DFT results

| Crystal | Symmetry | Theory | Calculated density [g cm⁻³] | Energy above the lowest-energy combination of other phases [meV atom⁻¹] | Cohesive energy [eV atom⁻¹] |
|---|---|---|---|---|---|
| TlCaI3 | R-3, rhombohedral | r2SCAN+rVV10 | 4.76 | 46 | 3.15 |